Simulation summary

formula & space group & theory & result \\
\hline
Li$_3$AgHg & #15 & DFT-r2SCAN & Ag 4d contribution to N(E$_F$) in states per eV per Ag atom 0.027; Hg 5d contribution to N(E$_F$) in states per eV per Hg atom 0.010 \\
TaMoCo$_6$ & #187 & DFT-r2SCAN & Ta 5d contribution to N(E$_F$) in states per eV per Ta atom 0.24; Mo 4d contribution to N(E$_F$) in states per eV per Mo atom 0.47; Co 3d contribution to N(E$_F$) in states per eV per Co atom 0.55 \\
Pd$_4$CuZn$_5$ & #123 & DFT-r2SCAN & Pd 4d contribution to N(E$_F$) in states per eV per Pd atom 0.13; Cu 3d contribution to N(E$_F$) in states per eV per Cu atom 0.066; Zn 3d contribution to N(E$_F$) in states per eV per Zn atom 0.006 \\
CaCu$_9$Zn$_2$ & #141 & DFT-r2SCAN & Ca 3d contribution to N(E$_F$) in states per eV per Ca atom 0.36; Cu 3d contribution to N(E$_F$) in states per eV per Cu atom 0.084; Zn 3d contribution to N(E$_F$) in states per eV per Zn atom 0.007 \\
B13C2 & R-3m & DFT-r2SCAN & B 2p contribution to N(E$_F$) in states per eV per B atom 0.22; C 2p contribution to N(E$_F$) in states per eV per C atom 0.13 \\
Ca$_2$Sn$_2$As$_3$ & #12 & r2SCAN+rVV10 & Ca 3d contribution to N(E$_F$) in states per eV per Ca atom 0.078; Sn 5s contribution to N(E$_F$) in states per eV per Sn atom 0.099; Sn 5p contribution to N(E$_F$) in states per eV per Sn atom 0.20; As 4s contribution to N(E$_F$) in states per eV per As atom 0.026; As 4p contribution to N(E$_F$) in states per eV per As atom 0.16 \\
La$_2$MgAg$_3$Zn$_4$ & #115 & DFT-r2SCAN & La 5d contribution to N(E$_F$) in states per eV per La atom 1.37; La 4f contribution to N(E$_F$) in states per eV per La atom 0.14; Ag 4d contribution to N(E$_F$) in states per eV per Ag atom 0.051; Zn 3d contribution to N(E$_F$) in states per eV per Zn atom 0.008 \\
Cr$_3$P & #82 & DFT-r2SCAN & Cr 3d contribution to N(E$_F$) in states per eV per Cr atom 0.27; P 3p contribution to N(E$_F$) in states per eV per P atom 0.067 \\
SrPtBi$_2$ & #65 & r2SCAN+rVV10 & Sr 4d contribution to N(E$_F$) in states per eV per Sr atom 0.096; Pt 5d contribution to N(E$_F$) in states per eV per Pt atom 0.069; Bi 6s contribution to N(E$_F$) in states per eV per Bi atom 0.024; Bi 6p contribution to N(E$_F$) in states per eV per Bi atom 0.19 \\
Cs$_2$LiEuI$_6$ & #225 & r2SCAN+rVV10 & Eu 5d contribution to N(E$_F$) in states per eV per Eu atom 0.015; Eu 4f contribution to N(E$_F$) in states per eV per Eu atom 1.87; I 5p contribution to N(E$_F$) in states per eV per I atom 0.77 \\
Ti$_2$AlB$_2$ & #127 & DFT-r2SCAN & Ti 3d contribution to N(E$_F$) in states per eV per Ti atom 0.67; Al 3p contribution to N(E$_F$) in states per eV per Al atom 0.071; B 2p contribution to N(E$_F$) in states per eV per B atom 0.054 \\
YNi$_3$B$_2$ & #191 & DFT-r2SCAN & Y 4d contribution to N(E$_F$) in states per eV per Y atom 0.49; Ni 3d contribution to N(E$_F$) in states per eV per Ni atom 0.70; B 2p contribution to N(E$_F$) in states per eV per B atom 0.38 \\
La$_2$NiRu & #38 & DFT-r2SCAN & La 5d contribution to N(E$_F$) in states per eV per La atom 0.27; La 4f contribution to N(E$_F$) in states per eV per La atom 0.033; Ni 3d contribution to N(E$_F$) in states per eV per Ni atom 0.28; Ru 4d contribution to N(E$_F$) in states per eV per Ru atom 0.47 \\
PdIrTeO$_6$ & #163 & DFT-r2SCAN & Pd 4d contribution to N(E$_F$) in states per eV per Pd atom 0.24; Ir 5d contribution to N(E$_F$) in states per eV per Ir atom 1.51; Te 5s contribution to N(E$_F$) in states per eV per Te atom 0.012; Te 5p contribution to N(E$_F$) in states per eV per Te atom 0.045; O 2p contribution to N(E$_F$) in states per eV per O atom 0.19 \\
La$_4$Ag$_3$Sn & #139 & DFT-r2SCAN & La 5d contribution to N(E$_F$) in states per eV per La atom 1.33; La 4f contribution to N(E$_F$) in states per eV per La atom 0.089; Ag 4d contribution to N(E$_F$) in states per eV per Ag atom 0.079; Sn 5s contribution to N(E$_F$) in states per eV per Sn atom 0.021; Sn 5p contribution to N(E$_F$) in states per eV per Sn atom 0.34 \\
ZrPtZn$_2$ & #63 & DFT-r2SCAN & Zr 4d contribution to N(E$_F$) in states per eV per Zr atom 1.36; Pt 5d contribution to N(E$_F$) in states per eV per Pt atom 0.24; Zn 3d contribution to N(E$_F$) in states per eV per Zn atom 0.016 \\
Ca$_2$CuGa$_3$ & #8 & DFT-r2SCAN & Ca 3d contribution to N(E$_F$) in states per eV per Ca atom 0.45; Cu 3d contribution to N(E$_F$) in states per eV per Cu atom 0.12; Ga 4s contribution to N(E$_F$) in states per eV per Ga atom 0.035; Ga 4p contribution to N(E$_F$) in states per eV per Ga atom 0.51 \\
Gd$_2$Ni$_3$Si$_5$ & #72 & DFT-r2SCAN & Gd 5d contribution to N(E$_F$) in states per eV per Gd atom 0.28; Gd 4f contribution to N(E$_F$) in states per eV per Gd atom 0.035; Ni 3d contribution to N(E$_F$) in states per eV per Ni atom 0.26; Si 3p contribution to N(E$_F$) in states per eV per Si atom 0.16 \\
Ru$_2$GeSb & #26 & DFT-r2SCAN & Ru 4d contribution to N(E$_F$) in states per eV per Ru atom 0.43; Ge 4s contribution to N(E$_F$) in states per eV per Ge atom 0.017; Ge 4p contribution to N(E$_F$) in states per eV per Ge atom 0.093; Sb 5s contribution to N(E$_F$) in states per eV per Sb atom 0.019; Sb 5p contribution to N(E$_F$) in states per eV per Sb atom 0.13 \\
Sc2ZrNi4Si4 & Immm & DFT-r2SCAN & Sc 3d contribution to N(E$_F$) in states per eV per Sc atom 0.51; Zr 4d contribution to N(E$_F$) in states per eV per Zr atom 0.94; Ni 3d contribution to N(E$_F$) in states per eV per Ni atom 0.57; Si 3p contribution to N(E$_F$) in states per eV per Si atom 0.27 \\
YMg$_4$Pd$_2$ & #136 & DFT-r2SCAN & Y 4d contribution to N(E$_F$) in states per eV per Y atom 1.02; Pd 4d contribution to N(E$_F$) in states per eV per Pd atom 0.13 \\
Sc2Zn5Ga & Cmcm & DFT-r2SCAN & Sc 3d contribution to N(E$_F$) in states per eV per Sc atom 1.04; Zn 3d contribution to N(E$_F$) in states per eV per Zn atom 0.011; Ga 4s contribution to N(E$_F$) in states per eV per Ga atom 0.011; Ga 4p contribution to N(E$_F$) in states per eV per Ga atom 0.48 \\
VCuSn$_4$ & #124 & DFT-r2SCAN & V 3d contribution to N(E$_F$) in states per eV per V atom 1.07; Cu 3d contribution to N(E$_F$) in states per eV per Cu atom 0.14; Sn 5s contribution to N(E$_F$) in states per eV per Sn atom 0.10; Sn 5p contribution to N(E$_F$) in states per eV per Sn atom 0.34 \\
Sc8IrIn3 & P63mc & DFT-r2SCAN & Sc 3d contribution to N(E$_F$) in states per eV per Sc atom 0.24; Ir 5d contribution to N(E$_F$) in states per eV per Ir atom 0.044; In 5s contribution to N(E$_F$) in states per eV per In atom 0.005; In 5p contribution to N(E$_F$) in states per eV per In atom 0.062 \\